Calculated properties

* half-Heusler HfCoSb (space group F-43m), at 300 K: r2SCAN 50% thermal conductivity accumulation frequency at 100 nm grain size 99 1/cm, 90% thermal conductivity accumulation frequency at 100 nm grain size 173 1/cm
* monoclinic Cd₂Sn₂As₂BiSb (space group C2), at a pressure of 2 GPa: r2SCAN lowest optical phonon frequency at Γ (imaginary shown as negative) 28.48 1/cm
* monoclinic Ge₃As₂P (space group C2/m), electrons as charge carriers: HSE06 with spin–orbit coupling thermopower at 900 K for a doping level of 1e+18 cm⁻³ -610 uV/K, thermopower at 900 K for a doping level of 1e+19 cm⁻³ -494 uV/K, thermopower at 900 K for a doping level of 1e+20 cm⁻³ -302 uV/K, thermopower at 900 K for a doping level of 1e+21 cm⁻³ -139 uV/K
* tetragonal Sr₂CuZn₃Ge₄ (space group P-4m2): r2SCAN elastic shear modulus 32.4 GPa, E 83.8 GPa, Poisson ratio (ν) 0.30, ρ_calc 6.11 g/cc, B 68.4 GPa, Ranganathan–Ostoja-Starzewski anisotropy index 0.07
* Rh6Sn5B2 (space group P-62m): r2SCAN maximum phonon energy 75 meV
* hexagonal MgRh₆Ge₄ (space group P-6m2): r2SCAN electronic density of states at the Fermi level N(EF) 0.38 per eV per atom
* Hg2Zn2Se3Te (space group Cm), +2.4% biaxial strain in the (001) plane: BEEF-vdW E_strained − E_unstrained 5.531 meV per atom, mean in-plane stress (negative in compression) 1.282 GPa
* trigonal Ac₂SeSF₂ (space group P-3m1): r2SCAN with spin–orbit coupling spin-orbit split-off energy 0.50 eV, SOC-induced valence-band spin splitting 0.00 meV, VB spin-splitting coefficient α 0.00 eV Å, spin-orbit-induced spin splitting in the conduction band 0.00 meV, conduction-band spin-splitting coefficient α 0.00 eV Å
* monoclinic CaLa₂Te₄ (space group P2/m), temp. 300 K: r2SCAN+rVV10 third-order anharmonic force in classically sampled thermal configurations as a percent of the harmonic force 20, four-phonon scattering as a percentage of all scattering of heat-carrying phonons 8, percentage contribution of tunneling to thermal conductivity 3
* tetragonal Ti₃Au (space group P4/mmm): HSE12s lowest optical phonon frequency at Γ (imaginary shown as negative) 103.5 1/cm
* trigonal CaZn₂N₂ (space group P-3m1): r2SCAN effective mass of electrons 0.17 m₀
* triclinic C₁₂H₂₄N₁₀O₈Zn (space group P-1): r2SCAN+rVV10 ratio of bulk to shear moduli (K/G) 3.24, longitudinal wave velocity 4.51 km/s, speed of sound (transverse waves) 2.11 km/s, mean sound speed 2.37 km/s, θ_Debye 340 K, κ_min 1.1 W m⁻¹ K⁻¹